Calculated properties

Compound & Symmetry & Functional & Density [g cm⁻³] & ΔE vs. competing phases [meV per atom] & Cohesive energy (E$_{coh}$) [eV per atom] & N(E$_F$) [per eV per atom] \\
\hline
TiTa$_5$B$_{12}$ & #191 & r2SCAN & 11.08 & 38 & 7.37 & 0.28 \\